formula; space group; theory; result
orthorhombic Al2B2NAs3; No. 38; HSE06 hybrid DFT; "unit-cell volume 244.7 Å³; number of formula units Z 2; volume per atom 15.29 Å³"
rhombohedral VS2H; No. 160; r²SCAN+D3(BJ); "unit-cell volume (hexagonal axes, Z = 3) 156.6 Å³; volume per atom 13.05 Å³"
triclinic SrCdAs2O7; No. 2; r2SCAN meta-GGA; "unit-cell volume 301.2 Å³; number of atoms in the cell 22; volume per atom 13.69 Å³"
rhombohedral Ca2Zn5O7; No. 160; GGA-PBEsol; "unit-cell volume (hexagonal axes) 552.8 Å³; number of atoms in the cell 42"
monoclinic Zr2Pt7Au; No. 12; r2SCAN meta-GGA; unit-cell volume (80 atoms) 1304 Å³
AlIn3Sb4; Cm; r2SCAN meta-GGA; "unit-cell volume 539.1 Å³; number of formula units Z 2"
ScNiB2; Pnma; r2SCAN meta-GGA; "unit-cell volume 164.6 Å³; number of formula units Z 4"
LaPO4; P21/c; PET-MAD (a learned potential that was trained on r²SCAN), at its own relaxed structure and not DFT's; unit-cell volume (24 atoms) 307.9 Å³
CeYAsO2; I4mm; r2SCAN meta-GGA; "unit-cell volume 178.3 Å³; number of atoms in the cell 10; volume per atom 17.83 Å³"
cubic perovskite BaMoO3; -; r2SCAN meta-GGA; unit-cell volume (5 atoms) 66.04 Å³
monoclinic CuNiS4; No. 15; r²SCAN+rVV10; "unit-cell volume 427.9 Å³; number of formula units Z 4"
hexagonal Zr4C2SSe; No. 187; r²SCAN+SOC; "unit-cell volume 128.0 Å³; number of atoms in the cell 8; volume per atom 16.00 Å³"
CsBaBr3; Pnma; GGA-PBEsol; "unit-cell volume 797.5 Å³; number of formula units Z 4"
rhombohedral Ta4MoC5; No. 166; GGA-PBEsol; unit-cell volume (hexagonal axes, 30 atoms) 323.2 Å³
tetragonal Y4Ni6TlInGe8; No. 121; HSE06 hybrid DFT; unit-cell volume (40 atoms) 687.2 Å³
Cd5S3Te2; I-4m2; PET-OMAD-S+D3(BJ) (machine-learned potential); "unit-cell volume 546.3 Å³; number of atoms in the cell 20"